With PBEsol, we obtain for NbAsF (space group Cmmm) a cell volume of 200.8 Å³ and a number of atoms in the cell of 12.